Computed values

IrPdO4 (space group Cmmm) by r²SCAN => cell volume V (Z = 2) 129.1 Å³
NiRuSi4 (space group P4/mmm) by r²SCAN => cell volume V (Z = 1) 83.19 Å³
GaAlZr6P (space group P-6) by PET-OMat-S (machine-learned potential) => cell volume V (Z = 1) 181.7 Å³
Hf2ZrTiO8 (space group Pm) by MACE-MPA-0 (machine-learned potential) => cell volume V (12 atoms) 138.9 Å³, volume per atom 11.57 Å³
Au3In (space group Pm-3m) by r2SCAN-L => cell volume V (Z = 1) 75.94 Å³, volume per atom 18.98 Å³
BaBi2HfO6 (space group R3) by SCAN => cell volume V (hexagonal axes) 482.9 Å³, number of formula units Z 3, volume per atom 16.10 Å³
NiTi2B3 (space group Pmmm) by r²SCAN => cell volume V (24 atoms) 226.8 Å³, volume per atom 9.450 Å³
HfTi2CN2 (space group I4/mmm) by MACE-MPA-0 (machine-learned potential) => cell volume V (Z = 2) 126.9 Å³
ordered SnS0.5Se1.5 (space group R-3m) by rev-vdW-DF2 => cell volume V (hexagonal axes) 939.5 Å³, number of atoms in the cell 36
CaFAt (space group P4/nmm) by r2SCAN+D3(BJ) => cell volume V (Z = 2) 152.5 Å³
MnLaSi3 (space group I4mm) by LAK => cell volume V (Z = 2) 176.8 Å³
Fe2NaBr6 (space group C2) by r2SCAN+U+rVV10 => cell volume V (Z = 4) 1094 Å³